Calculated properties

Compound, Space group, Functional, Result
hexagonal Nb5Si3, -, r²SCAN, percent change of axes for 1 percent of volume (a) 0.32; percent change of axes for 1 percent of volume (c) 0.36
LiNbO3-type GeO3Zn, -, r²SCAN, percent change of axes for 1 percent of volume (a) 0.28; percent change of axes for 1 percent of volume (c) 0.45
tetragonal B2CPd2Y, I4/mmm, r²SCAN, percent change of axes for 1 percent of volume (a) 0.34; percent change of axes for 1 percent of volume (c) 0.32
orthorhombic AgCd2GaS4, Pmn2_1, r²SCAN, percent change of axes for 1 percent of volume (a) 0.36; percent change of axes for 1 percent of volume (b) 0.35; percent change of axes for 1 percent of volume (c) 0.29
monoclinic B3Ca4O10Y, Cm, r²SCAN, percent change of axes for 1 percent of volume (a) 0.31; percent change of axes for 1 percent of volume (b) 0.33; percent change of axes for 1 percent of volume (c) 0.37
monoclinic MgMo2O7, P2_1/c, r²SCAN, percent change of axes for 1 percent of volume (a) 0.11; percent change of axes for 1 percent of volume (b) 0.18; percent change of axes for 1 percent of volume (c) 0.64
rhombohedral HfNb3O6, R-3, r²SCAN, percent change of axes for 1 percent of volume (a) 0.32; percent change of axes for 1 percent of volume (c) 0.37
rhombohedral HgInPSe, R3m, r2SCAN+rVV10, percent change of axes for 1 percent of volume (a) 0.37; percent change of axes for 1 percent of volume (c) 0.26
orthorhombic MnNbP, Pnma, r²SCAN, percent change of axes for 1 percent of volume (a) 0.29; percent change of axes for 1 percent of volume (b) 0.27; percent change of axes for 1 percent of volume (c) 0.44
NiGe, P63/mmc, r²SCAN, percent change of axes for 1 percent of volume (a) 0.36; percent change of axes for 1 percent of volume (c) 0.29
3R-CuO2Sc, -, r²SCAN, percent change of axes for 1 percent of volume (a) 0.44; percent change of axes for 1 percent of volume (c) 0.13
orthorhombic Cu2O, Cmcm, r²SCAN, percent change of axes for 1 percent of volume (a) 0.03; percent change of axes for 1 percent of volume (b) 0.52; percent change of axes for 1 percent of volume (c) 0.45
monoclinic LiO8, P2/m, r2SCAN+rVV10, percent change of axes for 1 percent of volume (a) 0.33; percent change of axes for 1 percent of volume (b) 0.43; percent change of axes for 1 percent of volume (c) 0.30
Ba3CrN3, P63/m, r²SCAN, percent change of axes for 1 percent of volume (a) 0.55; percent change of axes for 1 percent of volume (c) -0.11
rhombohedral AlNTi2, R3m, r²SCAN, percent change of axes for 1 percent of volume (a) 0.33; percent change of axes for 1 percent of volume (c) 0.33
β-FeSi2, -, r²SCAN, percent change of axes for 1 percent of volume (a) 0.39; percent change of axes for 1 percent of volume (b) 0.29; percent change of axes for 1 percent of volume (c) 0.32
rhombohedral Mg3MoO6, R-3, r²SCAN, percent change of axes for 1 percent of volume (a) 0.30; percent change of axes for 1 percent of volume (c) 0.41
orthorhombic CrS3Sb, Pnma, r2SCAN+rVV10, percent change of axes for 1 percent of volume (a) 0.46; percent change of axes for 1 percent of volume (b) 0.14; percent change of axes for 1 percent of volume (c) 0.40
Ca3CoMnO6, C2/c, r2SCAN+U, percent change of axes for 1 percent of volume (a) 0.30; percent change of axes for 1 percent of volume (b) 0.37; percent change of axes for 1 percent of volume (c) 0.33
tetragonal N11Si6Y3, P4bm, r²SCAN, percent change of axes for 1 percent of volume (a) 0.32; percent change of axes for 1 percent of volume (c) 0.35
Hf3ZrO8, P-1, r²SCAN, percent change of axes for 1 percent of volume (a) 0.41; percent change of axes for 1 percent of volume (b) 0.55; percent change of axes for 1 percent of volume (c) 0.07
LiErSe2, R-3m, r²SCAN, percent change of axes for 1 percent of volume (a) 0.26; percent change of axes for 1 percent of volume (c) 0.47
orthorhombic CuO6Ta2, -, r²SCAN, percent change of axes for 1 percent of volume (a) 0.33; percent change of axes for 1 percent of volume (b) 0.33; percent change of axes for 1 percent of volume (c) 0.35
double perovskite Ca2O6SbSc, -, r²SCAN, percent change of axes for 1 percent of volume (a) 0.34; percent change of axes for 1 percent of volume (b) 0.30; percent change of axes for 1 percent of volume (c) 0.35
monoclinic Mg2O8V3, C2/m, r2SCAN+U, percent change of axes for 1 percent of volume (a) 0.25; percent change of axes for 1 percent of volume (b) 0.42; percent change of axes for 1 percent of volume (c) 0.24
tetragonal Ba2CaO6W, I4/m, r²SCAN, percent change of axes for 1 percent of volume (a) 0.34; percent change of axes for 1 percent of volume (c) 0.31
rhombohedral ordered LiTa0.125Nb0.875O3, R3, r²SCAN, percent change of axes for 1 percent of volume (a) 0.37; percent change of axes for 1 percent of volume (c) 0.27
RbCoCl3, P63/mmc, r2SCAN+U+rVV10, percent change of axes for 1 percent of volume (a) 0.37; percent change of axes for 1 percent of volume (c) 0.27
hexagonal FeMnSi, P-62m, r²SCAN, percent change of axes for 1 percent of volume (a) 0.23; percent change of axes for 1 percent of volume (c) 0.54
thenardite-type Cd2O4Si, -, r²SCAN, percent change of axes for 1 percent of volume (a) 0.37; percent change of axes for 1 percent of volume (b) 0.53; percent change of axes for 1 percent of volume (c) 0.09
rhombohedral As2BaCu4, R-3m, r²SCAN, percent change of axes for 1 percent of volume (a) 0.30; percent change of axes for 1 percent of volume (c) 0.39
1T-PtSe2, P-3m1, r2SCAN+rVV10, percent change of axes for 1 percent of volume (a) -0.06; percent change of axes for 1 percent of volume (c) 1.11